BaMoSe₃ (P6₃/mmc), 4 GPa; PBEsol+DMFT; long-time d-shell moment in the paramagnet (maximum over sites): 1.202 μ_B; instantaneous d-shell moment (maximum over sites): 2.069 μ_B; quasiparticle mass enhancement 1/Z: 2.651
FeIr₃ (Fmmm); PBEsol+DMFT; long-time d-shell moment in the paramagnet (maximum over sites): 1.243 μ_B; instantaneous d-shell moment (maximum over sites): 2.171 μ_B; quasiparticle mass enhancement 1/Z: 1.790